Calculated properties

optB88-vdW gives Zn4LaMg2 in I4/mmm a volume of the conventional unit cell of 267.6 Å³, a number of formula units Z of 2 and a volume per atom of 19.11 Å³.
PBE gives FeCsP in P4/nmm a volume of the conventional unit cell of 182.8 Å³ and a number of formula units Z of 2.
r²SCAN gives SnZrAg4S6 in P3 a volume of the conventional unit cell of 259.6 Å³, a number of atoms in the cell of 12 and a volume per atom of 21.63 Å³.
r²SCAN predicts that rutile tin dioxide has a volume of the conventional unit cell of 72.54 Å³ and a number of atoms in the cell of 6.
r²SCAN gives NaGaO2 in I-42d a volume of the conventional unit cell (Z = 4) of 205.3 Å³.
r²SCAN+U predicts that iron oxybromide (FeOBr) in Pmmn has a volume of the conventional unit cell (6 atoms) of 112.7 Å³.
LDA gives rock-salt SrTe in Fm-3m a volume of the conventional unit cell of 277.9 Å³, a number of atoms in the cell of 8 and a volume per atom of 34.74 Å³.
r²SCAN gives BiIn2Pd2 in P4/mbm a volume of the conventional unit cell of 203.8 Å³, a number of formula units Z of 2 and a volume per atom of 20.38 Å³.